First-principles data

formula  space group  method  remark  result  expt.
CeTiF7  P2_1, #4  r²SCAN+U  -  energy above the convex hull 5 meV/atom; density 3.81 g/cm3  -
Ce2NiF10·8H2O  P21/c  r²SCAN+U+rVV10  -  energy above the convex hull 0.0 meV/atom; density 3.42 g/cm3  -
Ba2FeTeO6  I4/mmm, #139  r²SCAN+U  -  energy above the convex hull 16 meV/atom; density 6.68 g/cm3; formation enthalpy with spin-orbit coupling -2.275 eV per atom  -
Bi2NpO6  Pnnm, #58  r²SCAN+U  -  energy above the convex hull 65 meV/atom; density 8.16 g/cm3  -
Ce2PbAt2  P-3m1, #164  r²SCAN+rVV10  One compound that might be among its lowest competing phases, Ce3PbAt3 (structure by analogy, space group I4_132, with 28 atoms in its primitive cell), went uncalculated, so the energy above the hull may be too low  energy above the convex hull 0.0 meV/atom  -
magnesium manganese(III) oxide (MgMn2O4)  P2_1, #4  r²SCAN+U  -  energy above the convex hull 39 meV/atom; density 4.72 g/cm3  -
Li2CrO4·2H2O  P2_12_12_1, #19  r2SCAN meta-GGA  -  energy above the convex hull 2 meV/atom; E_coh 4.18 eV per atom; density 2.20 g/cm3  density = 2.15 g/cm³ (298 K)
Ba3PbHf2O9  P-3m1, #164  r2SCAN meta-GGA  -  energy above the convex hull 0.0 meV/atom; E_coh 6.22 eV per atom; density 8.31 g/cm3; formation enthalpy with spin-orbit coupling -3.057 eV per atom  -
Ca3PtSb2  Pnma, #62  r²SCAN+rVV10  -  energy above the convex hull 6 meV/atom; E_coh 4.21 eV per atom; density 5.66 g/cm3; formation enthalpy with spin-orbit coupling -1.139 eV per atom  -
Sb2OSe2  C2/m  r²SCAN+rVV10  -  energy above the convex hull 6 meV/atom; E_coh 3.44 eV per atom; density 5.80 g/cm3; formation enthalpy with spin-orbit coupling -0.658 eV per atom  -
ordered Ba0.75Sr0.25TiO3  I4mm, #107  r2SCAN meta-GGA  -  energy above the convex hull 6 meV/atom; E_coh 6.45 eV per atom; density 5.77 g/cm3  -
CsCrP2Se4S3  C2, #5  r²SCAN+rVV10  -  energy above the convex hull 0.0 meV/atom; E_coh 3.51 eV per atom; density 3.74 g/cm3  -
C15H18ClNO  P2_1, #4  r²SCAN+rVV10  -  energy above the convex hull 185 meV/atom; E_coh 4.76 eV per atom; density 1.36 g/cm3  -
Fr2TaAt6  I4/mmm, #139  r²SCAN+rVV10  -  energy above the convex hull 0.0 meV/atom; density 7.55 g/cm3; formation enthalpy with spin-orbit coupling -0.751 eV per atom  -
Ba2MoO3F4  Cc, #9  r2SCAN meta-GGA  -  energy above the convex hull 0.0 meV/atom; E_coh 5.54 eV per atom; density 5.25 g/cm3  -
K3TbCl6  P2_1/c, #14  r²SCAN+rVV10  4f levels left out  energy above the convex hull 24 meV/atom; density 2.70 g/cm3  -
C7H7IN2O  C2/c  r²SCAN+rVV10  -  energy above the convex hull 297 meV/atom; E_coh 4.77 eV per atom; density 2.24 g/cm3; formation enthalpy with spin-orbit coupling -0.092 eV per atom  -
Cs2BaIn2I6  C2/m  r²SCAN+rVV10  -  energy above the convex hull 110 meV/atom; E_coh 2.93 eV per atom; density 4.08 g/cm3; formation enthalpy with spin-orbit coupling -1.299 eV per atom  -
C2H10K4N2OPbSe4  P-1, #2  r²SCAN+rVV10  -  energy above the convex hull 41 meV/atom; E_coh 3.53 eV per atom; density 3.13 g/cm3; formation enthalpy with spin-orbit coupling -0.655 eV per atom  -
Li5VO(PO4)2  Ibam  r²SCAN+U  -  energy above the convex hull 50 meV/atom; density 2.92 g/cm3  -
Li2Ti2CoRhSn2  P-4m2, #115  r2SCAN meta-GGA  -  energy above the convex hull 17 meV/atom; E_coh 4.20 eV per atom; density 7.20 g/cm3; formation enthalpy with spin-orbit coupling -0.547 eV per atom  -
ordered Rb1.5Na0.5HgH4  P-3m1, #164  r2SCAN meta-GGA  -  energy above the convex hull 25 meV/atom; E_coh 1.80 eV per atom; density 4.33 g/cm3; formation enthalpy with spin-orbit coupling -0.183 eV per atom  -
K2NaGaSb2  Ibam, #72  r²SCAN+rVV10  -  energy above the convex hull 0.0 meV/atom; E_coh 2.50 eV per atom; density 3.59 g/cm3; formation enthalpy with spin-orbit coupling -0.563 eV per atom  -
CaSmCuO3Cl  P4/nmm, #129  r2SCAN meta-GGA  4f levels left out  energy above the convex hull 0.0 meV/atom; density 5.49 g/cm3; total magnetization excluding 4f moments 0.00 μB per formula unit  -
LiErW2O8  P2/c, #13  r2SCAN meta-GGA  4f levels left out  energy above the convex hull 0.0 meV/atom; density 7.75 g/cm3; formation enthalpy with spin-orbit coupling -2.743 eV per atom  -
NaLi2PbF8  P2/m, #10  r2SCAN meta-GGA  -  energy above the convex hull 66 meV/atom; E_coh 3.59 eV per atom; density 4.47 g/cm3; formation enthalpy with spin-orbit coupling -2.397 eV per atom  -
KAgHF6  P1, #1  r2SCAN meta-GGA  -  energy above the convex hull 46 meV/atom; E_coh 2.89 eV per atom; density 3.34 g/cm3  -
TlFe2SnCl8  P1, #1  r²SCAN+U+rVV10  -  energy above the convex hull 109 meV/atom; density 3.51 g/cm3; formation enthalpy with spin-orbit coupling -1.087 eV per atom  -
BaCaWF7  P2_1/c, #14  r²SCAN+U  -  energy above the convex hull 67 meV/atom; density 5.40 g/cm3  -
Na2Sc2NpSe6  C2/m, #12  r²SCAN+rVV10  -  energy above the convex hull 31 meV/atom; E_coh 4.65 eV per atom; density 5.02 g/cm3  -
AmCm3V4O16  C222, #21  r2SCAN meta-GGA  -  energy above the convex hull 0.0 meV/atom; E_coh 6.37 eV per atom; density 7.01 g/cm3; total magnetic moment 1 μB per formula unit; formation enthalpy with spin-orbit coupling -3.128 eV per atom  -
Tl3Bi2SbTe6  C2/m, #12  r²SCAN+rVV10  -  energy above the convex hull 1 meV/atom; E_coh 2.81 eV per atom; density 7.76 g/cm3; formation enthalpy with spin-orbit coupling -0.247 eV per atom  -